Cd<sub>4</sub>HgSeTe<sub>4</sub> (space group R3m) was studied in SevenNet-l3i5 (machine-learned potential), where its cell volume V (hexagonal axes, 30 atoms) equals 1056 Å³ and its volume per atom equals 35.20 Å³.
Pt<sub>3</sub>Ta (space group Pmmn) was studied in PET-OMat-S (machine-learned potential), where its cell volume V (8 atoms) equals 127.0 Å³ and its volume per atom equals 15.87 Å³.
Within PET-OMAD-S (machine-learned potential), Hg<sub>5</sub>SeTe<sub>4</sub> (space group R3m) is found to have a cell volume V (hexagonal axes) of 1004 Å³ and a number of formula units Z of 3.
Sc6In2GaS3 (space group C2/m) was studied in r²SCAN, where its cell volume V (24 atoms) equals 487.9 Å³.